| compound | symmetry | functional | result |
|---|---|---|---|
| SiH2Cl2 | No. 43 | r2SCAN+rVV10 | energy above hull 13 meV/atom; cohesive energy 3.18 eV/atom; density 1.65 g/cm³ |
| YFe2CmO6 | Pmc21 | r2SCAN+U | energy above hull 3 meV/atom; density 7.80 g/cm³; net moment 0.00 μB per formula unit; formation energy with spin-orbit coupling -2.784 eV/atom |